First-principles data

monoclinic C₁₀H₁₂ClNO₃ in P2₁ by r2SCAN+rVV10 → magnitude of e²qQ/h at the Cl site 68.0 MHz, highest zero-field quadrupole resonance frequency of the Cl nuclei 34.2 MHz
Ca2BeSi2O7 in P-421m by DFT-r2SCAN → magnitude of e²qQ/h at the Be site 0.178 MHz, highest zero-field quadrupole resonance frequency of the Be nuclei 0.089 MHz, EFG tensor eigenvalue V_zz for Si 3.67 ×10²¹ V/m², quadrupole asymmetry parameter for silicon 0.52
monoclinic ScY₂LaAs₄ in P2/m by r2SCAN+rVV10 → magnitude of e²qQ/h at the Sc site 1.52 MHz, highest zero-field quadrupole resonance frequency of the Sc nuclei 0.324 MHz
monoclinic C₁₃H₆HgN₄OS₂ in C2/c by r2SCAN+rVV10 → magnitude of e²qQ/h at the S site 32.8 MHz, highest zero-field quadrupole resonance frequency of the S nuclei 18.8 MHz
cubic Sr₄Sb₆O₁₉ in I23 by DFT-r2SCAN → magnitude of e²qQ/h at the Sb site 28.4 MHz, highest zero-field quadrupole resonance frequency of the Sb nuclei 8.51 MHz
monoclinic HfRbSe₂F in P2₁/m by r2SCAN+rVV10 → magnitude of e²qQ/h at the Hf site 1255 MHz, highest zero-field quadrupole resonance frequency of the Hf nuclei 269 MHz, EFG tensor eigenvalue V_zz for F 3.81 ×10²¹ V/m², quadrupole asymmetry parameter for fluorine 0.08
tetragonal ordered CuGa₀.₅Al₀.₅Se₂ in I4̄ by DFT-r2SCAN → magnitude of e²qQ/h at the Al site 0.312 MHz, highest zero-field quadrupole resonance frequency of the Al nuclei 0.094 MHz, EFG tensor eigenvalue V_zz for Se 14.1 ×10²¹ V/m², quadrupole asymmetry parameter for selenium 0.95
tetragonal Sc₂La₂Si₂C in I4/mmm by DFT-r2SCAN → magnitude of e²qQ/h at the Sc site 54.9 MHz, highest zero-field quadrupole resonance frequency of the Sc nuclei 11.8 MHz, EFG tensor eigenvalue V_zz for Si -0.02 ×10²¹ V/m², EFG tensor eigenvalue V_zz for C 0.63 ×10²¹ V/m², quadrupole asymmetry parameter for carbon 0.00